Calculations on cubic BSc3Tl in Pm-3m with r2SCAN yield a wavelength (dip in reflectance) of 450 nm and a reflectance (dip in reflectance) of 38 %.
Calculations on KRh2Se4 in P2/m with r2SCAN+rVV10 yield a wavelength (dip in reflectance) of 600 nm and a reflectance (dip in reflectance) of 35 %.
Calculations on orthorhombic BiCHf3 in Cmcm with r2SCAN yield a wavelength (dip in reflectance) of 410 nm and a reflectance (dip in reflectance) of 38 %.
With r2SCAN, we obtain for tetragonal Co2IrRuTa2Zn2 in P-4m2 a wavelength (dip in reflectance) of 430 nm and a reflectance (dip in reflectance) of 47 %.
Calculations on LiY3Rh2 in P-3m1 with r2SCAN yield a wavelength (dip in reflectance) of 410 nm and a reflectance (dip in reflectance) of 36 %.
Calculations on tetragonal Al2Cu4ScTi in I41/amd with r2SCAN yield a wavelength (dip in reflectance) of 420 nm and a reflectance (dip in reflectance) of 36 %.
With r2SCAN, we obtain for Sc5HfAg4 in P4/mmm a wavelength (dip in reflectance) of 490 nm and a reflectance (dip in reflectance) of 39 %.
Calculations on hexagonal Al3PdSr2 in P63/mmc with r2SCAN yield a wavelength (dip in reflectance) of 630 nm and a reflectance (dip in reflectance) of 50 %.
With r2SCAN+U, we obtain for tetragonal Am2O6TiZr in I4/m a wavelength (dip in reflectance) of 400 nm and a reflectance (dip in reflectance) of 13 %.
With r2SCAN, we obtain for trigonal Al12Au7La2 in P-3 a wavelength (dip in reflectance) of 390 nm and a reflectance (dip in reflectance) of 54 %.
With r2SCAN, we obtain for cubic Ba6Ni25S27 in Pm-3m a wavelength (dip in reflectance) of 400 nm and a reflectance (dip in reflectance) of 15 %.
With r2SCAN, we obtain for rhombohedral HfSb2Sc in R-3m a wavelength (dip in reflectance) of 510 nm and a reflectance (dip in reflectance) of 40 %.
With r2SCAN, we obtain for orthorhombic MoTiZr in Imma a wavelength (dip in reflectance) of 690 nm and a reflectance (dip in reflectance) of 59 %.
With r2SCAN, we obtain for BaRhSn5 in P4/mmm a wavelength (dip in reflectance) of 390 nm and a reflectance (dip in reflectance) of 56 %.
With r2SCAN, we obtain for monoclinic Ca3P4Pt2 in C2/m a wavelength (dip in reflectance) of 630 nm and a reflectance (dip in reflectance) of 32 %.
With r2SCAN, we obtain for tetragonal La2MgNi in P4/mmm a wavelength (dip in reflectance) of 390 nm and a reflectance (dip in reflectance) of 49 %.